First-principles data

| Compound | Symmetry | Theory | Result |
|---|---|---|---|
| CeBr3Cl | C2/m | r²SCAN + SOC | spin splitting ΔE$_{VB}$ 0.00 meV; valence-band spin-splitting coefficient α 0.00 eV Å; conduction-electron spin splitting 0.00 meV; coefficient α of the linear-in-k spin splitting in the conduction band 0.00 eV Å |
| Sr$_2$Ta$_2$O$_7$ (strontium tantalum oxide) | Cmc2$_1$ | r²SCAN + SOC | spin splitting ΔE$_{VB}$ 0.00 meV; conduction-electron spin splitting 0.00 meV; coefficient α of the linear-in-k spin splitting in the conduction band 0.06 eV Å |
| Ag$_2$PdPt$_3$S$_8$ (silver palladium platinum sulfide) | P2/m | r²SCAN + SOC | spin splitting ΔE$_{VB}$ 0.00 meV; valence-band spin-splitting coefficient α 0.00 eV Å; conduction-electron spin splitting 0.00 meV; coefficient α of the linear-in-k spin splitting in the conduction band 0.00 eV Å |
| C$_{20}$H$_{17}$O$_2$P | Cc | r²SCAN + SOC | spin splitting ΔE$_{VB}$ 0.00 meV; conduction-electron spin splitting 0.00 meV |
| UH₁₂C₈O₆ | No. 2 | r²SCAN + SOC | spin splitting ΔE$_{VB}$ 0.00 meV; valence-band spin-splitting coefficient α 0.00 eV Å; conduction-electron spin splitting 0.00 meV; coefficient α of the linear-in-k spin splitting in the conduction band 0.00 eV Å |
| CsTaI$_6$ (cesium tantalum iodide) | C2/c | r²SCAN + SOC | spin splitting ΔE$_{VB}$ 0.00 meV; valence-band spin-splitting coefficient α 0.00 eV Å; conduction-electron spin splitting 0.00 meV; coefficient α of the linear-in-k spin splitting in the conduction band 0.00 eV Å |
| KRuAsO$_6$ | P312 | r²SCAN + SOC | spin splitting ΔE$_{VB}$ 8 meV; conduction-electron spin splitting 150 meV |
| NaLaI$_4$ (sodium lanthanum iodide) | P2/m | r²SCAN + SOC | spin splitting ΔE$_{VB}$ 0.00 meV; valence-band spin-splitting coefficient α 0.00 eV Å; conduction-electron spin splitting 0.00 meV; coefficient α of the linear-in-k spin splitting in the conduction band 0.00 eV Å |
| RbHgCl3 | C2/m | r²SCAN + SOC | spin splitting ΔE$_{VB}$ 0.00 meV; valence-band spin-splitting coefficient α 0.00 eV Å; conduction-electron spin splitting 0.00 meV; coefficient α of the linear-in-k spin splitting in the conduction band 0.00 eV Å |
| GeS | Cmcm | r²SCAN + SOC | spin splitting ΔE$_{VB}$ 0.00 meV; valence-band spin-splitting coefficient α 0.00 eV Å; conduction-electron spin splitting 0.00 meV; coefficient α of the linear-in-k spin splitting in the conduction band 0.00 eV Å |
| SrAgScTe2Se | Cmcm | r²SCAN + SOC | spin splitting ΔE$_{VB}$ 0.00 meV; valence-band spin-splitting coefficient α 0.00 eV Å; conduction-electron spin splitting 0.00 meV; coefficient α of the linear-in-k spin splitting in the conduction band 0.00 eV Å |
| HgZnTe2 | Pmc21 | r²SCAN + SOC | spin splitting ΔE$_{VB}$ 0.00 meV; valence-band spin-splitting coefficient α 0.40 eV Å; conduction-electron spin splitting 0.00 meV; coefficient α of the linear-in-k spin splitting in the conduction band 0.54 eV Å |
| Al(SeH)Se | Pm | r²SCAN + SOC | spin splitting ΔE$_{VB}$ 78 meV; valence-band spin-splitting coefficient α 0.47 eV Å; conduction-electron spin splitting 11 meV; coefficient α of the linear-in-k spin splitting in the conduction band 0.15 eV Å |
| C16H15NO4S | P-1 | r²SCAN + SOC | spin splitting ΔE$_{VB}$ 0.00 meV; valence-band spin-splitting coefficient α 0.00 eV Å; conduction-electron spin splitting 0.00 meV; coefficient α of the linear-in-k spin splitting in the conduction band 0.00 eV Å |
| RbKHgO (rubidium potassium mercury oxide) | Imm2 | r²SCAN + SOC | spin splitting ΔE$_{VB}$ 40 meV; valence-band spin-splitting coefficient α 0.60 eV Å; conduction-electron spin splitting 84 meV |
| K$_2$TeOF$_4$ | Cmcm | r²SCAN + SOC | spin splitting ΔE$_{VB}$ 0.00 meV; valence-band spin-splitting coefficient α 0.00 eV Å; conduction-electron spin splitting 0.00 meV; coefficient α of the linear-in-k spin splitting in the conduction band 0.00 eV Å |